marcasite-type OsP2 by LDA -> unit cell volume (Z = 2) 86.16 Å³, volume per atom 14.36 Å³
alpha-Pt2Si by r2SCAN -> unit cell volume 92.58 Å³, number of atoms in the cell 6, volume per atom 15.43 Å³
β-HgS in F-43m by PET-OMat-S (machine-learned potential) -> unit cell volume 215.8 Å³, number of atoms in the cell 8
CdHgZnS3 in P3m1 by r2SCAN -> unit cell volume 141.5 Å³, number of formula units Z 1